compound & symmetry & theory & result \\
\hline
strontium lead oxide Sr$_{3}$PbO$_{4}$ & I$\bar{4}$3m, no. 217 & r2SCAN meta-GGA & unit cell volume (Z = 8) 1119 Å³; volume per atom 17.48 Å³ \\
titanium molybdenum niobium carbide TiMo$_{2}$NbC$_{4}$ & C2/m, no. 12 & r2SCAN meta-GGA & unit cell volume (16 atoms) 168.0 Å³ \\
Rb4PdPtCl8 & I4/mmm & GGA-PBEsol & conventional cell volume (28 atoms) 884.9 Å³ \\
Al5 Ga1 N5 P1 & R3, no. 146 & r2SCAN meta-GGA & volume of the conventional unit cell (hexagonal axes) 427.3 Å³; number of atoms in the cell 36 \\
calcium copper oxide CaCu$_{2}$O$_{4}$ & I4$_{1}$/a, no. 88 & r2SCAN+U+rVV10 & cell volume V 302.1 Å³; number of atoms in the cell 28 \\
palladium silicide Pd$_{2}$Si$_{3}$ & P6$_{3}$/mmc, no. 194 & PET-OMAD-S (machine-learned potential) & volume of the conventional unit cell (10 atoms) 155.8 Å³ \\
AuGeAs2 & C2/m & MACE-MPA-0 (machine-learned potential) & cell volume V 168.2 Å³; number of atoms in the cell 8 \\
In3GaP4 & I-43m & GGA-PBE & volume of the conventional unit cell 331.9 Å³; number of formula units Z 2; volume per atom 20.74 Å³ \\
Hg3 Pb2 Se1 Te4 & Imm2, no. 44 & GGA-PBEsol & volume of the conventional unit cell (Z = 2) 698.6 Å³; volume per atom 34.93 Å³ \\
Ca2 I6 Si1 & R$\bar{3}$, no. 148 & r2SCAN+rVV10 & unit cell volume (hexagonal axes) 1032 Å³; number of formula units Z 3 \\
lithium cobalt manganese selenide Li$_{2}$Co$_{3}$Mn$_{5}$Se$_{10}$ & C222, no. 21 & r2SCAN meta-GGA & unit cell volume (40 atoms) 923.2 Å³ \\
HgCl & Immm & r2SCAN+rVV10 & unit cell volume (8 atoms) 214.2 Å³ \\